DFT results

At the r2SCAN level, Ag3SiP7 (P21/m) shows an electron density of states mass of 0.71 m_e, an effective density of conduction states at 300 K of 1.5e+19 per cm³, a distance to the next conduction band of 0.32 eV, a hole mass of 0.66 m_e, a hole density of states mass of 1.2 m_e and an effective density of valence states at 300 K of 3.1e+19 per cm³. At the r2SCAN+rVV10 level, rhombohedral TlRuO3 (R-3, No. 148) shows an electron density of states mass of 16 m_e, an effective density of conduction states at 300 K of 1.6e+21 per cm³, a distance to the next conduction band of its spin of 0.19 eV, a hole mass of 0.59 m_e, a hole density of states mass of 0.63 m_e and an effective density of valence states at 300 K of 1.3e+19 per cm³. At the r2SCAN level, orthorhombic W11MoO36 (Pmmm, No. 47) shows an electron density of states mass of 0.88 m_e, an effective density of conduction states at 300 K of 2.1e+19 per cm³, a distance to the next conduction band of 0.02 eV, a hole mass of 2.4 m_e, a hole density of states mass of 5.7 m_e and an effective density of valence states at 300 K of 3.4e+20 per cm³. According to r2SCAN+U+rVV10, cubic Cs2TlCrBr6 (Fm-3m, No. 225) has an electron density of states mass of 13 m_e, an effective density of conduction states at 300 K of 1.1e+21 per cm³, a distance to the next conduction band of its spin of 0.00 eV, a hole mass of 0.57 m_e, a hole density of states mass of 1.3 m_e and an effective density of valence states at 300 K of 3.7e+19 per cm³. At the r2SCAN level, monoclinic SrCa5S6 (C2/m, No. 12) shows an electron density of states mass of 1.0 m_e, an effective density of conduction states at 300 K of 2.7e+19 per cm³, a distance to the next conduction band of 0.69 eV, a hole mass of 0.90 m_e, a hole density of states mass of 1.8 m_e and an effective density of valence states at 300 K of 5.9e+19 per cm³. According to r2SCAN, orthorhombic NaBaPaO4 (Imma, No. 74) has an electron density of states mass of 3.4 m_e, an effective density of conduction states at 300 K of 1.6e+20 per cm³, a distance to the next conduction band of 0.21 eV, a hole mass of 11 m_e, a hole density of states mass of 16 m_e and an effective density of valence states at 300 K of 1.6e+21 per cm³. According to r2SCAN+rVV10, monoclinic C16H12N8PdPtS4 (C2/m, No. 12) has an electron density of states mass of 6.9 m_e, an effective density of conduction states at 300 K of 4.5e+20 per cm³, a distance to the next conduction band of 0.05 eV, a hole mass of 6.1 m_e, a hole density of states mass of 6.8 m_e and an effective density of valence states at 300 K of 4.5e+20 per cm³. At the r2SCAN+rVV10 level, C2H10Br2N4OS2 (P2/c) shows an electron density of states mass of 3.8 m_e, an effective density of conduction states at 300 K of 1.8e+20 per cm³, a distance to the next conduction band of 0.00 eV, a hole mass of 5.1 m_e, a hole density of states mass of 4.9 m_e and an effective density of valence states at 300 K of 2.7e+20 per cm³. According to r2SCAN+rVV10, monoclinic C26H20N2 (C2, No. 5) has an electron density of states mass of 7.7 m_e, an effective density of conduction states at 300 K of 5.3e+20 per cm³, a distance to the next conduction band of 0.40 eV, a hole mass of 6.1 m_e, a hole density of states mass of 7.5 m_e and an effective density of valence states at 300 K of 5.1e+20 per cm³. According to r2SCAN, orthorhombic CsRa2BiO5 (Immm, No. 71) has an electron density of states mass of 0.59 m_e, an effective density of conduction states at 300 K of 1.1e+19 per cm³, a distance to the next conduction band of 2.51 eV, a hole mass of 2.5 m_e, a hole density of states mass of 5.5 m_e and an effective density of valence states at 300 K of 3.2e+20 per cm³. At the r2SCAN+rVV10 level, orthorhombic LaSeF (lanthanum fluoride selenide) (Pnma, No. 62) shows an electron density of states mass of 5.0 m_e, an effective density of conduction states at 300 K of 2.8e+20 per cm³, a distance to the next conduction band of 0.00 eV, a hole mass of 1.9 m_e, a hole density of states mass of 5.3 m_e and an effective density of valence states at 300 K of 3.1e+20 per cm³. According to r2SCAN+rVV10, alpha-S (Fddd) has an electron density of states mass of 2.7 m_e, an effective density of conduction states at 300 K of 1.1e+20 per cm³, a distance to the next conduction band of 0.00 eV, a hole mass of 1.5 m_e, a hole density of states mass of 1.7 m_e and an effective density of valence states at 300 K of 5.8e+19 per cm³. At the r2SCAN level, hexagonal Li10N3Br (P-6m2, No. 187) shows an electron density of states mass of 0.46 m_e, an effective density of conduction states at 300 K of 7.9e+18 per cm³, a distance to the next conduction band of 1.32 eV, a hole mass of 2.3 m_e, a hole density of states mass of 3.3 m_e and an effective density of valence states at 300 K of 1.5e+20 per cm³. According to r2SCAN, Li2Ca3NpO6 (C2/m) has an electron density of states mass of 25 m_e, an effective density of conduction states at 300 K of 3.1e+21 per cm³, a distance to the next conduction band of its spin of 0.10 eV, a hole density of states mass of 23 m_e, an effective density of valence states at 300 K of 2.7e+21 per cm³ and a distance to the next valence band of its spin of 0.00 eV. According to r2SCAN, KAsTeO6 (P312) has an electron density of states mass of 0.59 m_e, an effective density of conduction states at 300 K of 1.1e+19 per cm³, a distance to the next conduction band of 2.27 eV, a hole mass of 14 m_e, a hole density of states mass of 25 m_e and an effective density of valence states at 300 K of 3.2e+21 per cm³. At the r2SCAN level, orthorhombic Ra2Cd(PO4)(P2O7) (Imm2, No. 44) shows an electron density of states mass of 15 m_e, an effective density of conduction states at 300 K of 1.4e+21 per cm³, a distance to the next conduction band of its spin of 4.37 eV, a distance to the conduction bottom of the other spin of 4.36 eV, a hole mass of 5.6 m_e and a hole density of states mass of 6.4 m_e.